First-principles data

Formula & Space group & Case & Functional & Remark & Result \\
\hline
Mn$_2$Cu$_{10}$Sb$_4$S$_{13}$ & I-42m, #121 & - & r2SCAN & has imaginary modes; without LO-TO splitting & highest optical phonon frequency at Γ 374 cm-1 \\
MoAl$_2$Sr$_3$O$_9$ & P-3m1, #164 & conduction-band electrons & r2SCAN + SOC & - & maximum power factor per unit relaxation time (PF/τ) at 300 K 32 ×10¹⁰ W/(m K² s); maximum power factor per unit relaxation time (PF/τ) at 600 K 51 ×10¹⁰ W/(m K² s); maximum power factor per unit relaxation time (PF/τ) at 900 K 57 ×10¹⁰ W/(m K² s) \\